DFT-PBEsol predicts that Mo1 V3 W3 in P$\bar{1}$, No. 2 has a computed band gap of 0.0 eV.
DFT-HSE06 gives Mg4 Mn1 Se5 in C2/m, No. 12 a computed band gap of 2.4 eV.
DFT-HSE06 predicts that Cl2 Hg1 I2 In4 in C2/m, No. 12 has a computed band gap of 0.2 eV.
DFT-r2SCAN predicts that In2 Pd3 Sb2 in P2$_{1}$/c, No. 14 has a computed band gap of 0.0 eV.
DFT-HSE06 gives Cu1 O20 Ru4 Sr10 in I4/m, No. 87 a computed band gap of 1.0 eV.
DFT-HSE06 predicts that Ni3 S3 Zr1 in R$\bar{3}$, No. 148 has a computed band gap of 0.0 eV.
DFT-r2SCAN gives Ge(TeO3)2 in P21/c a computed band gap of 4.5 eV.
r2SCANh predicts that TiGeWO6 in Cc has a computed band gap of 1.7 eV.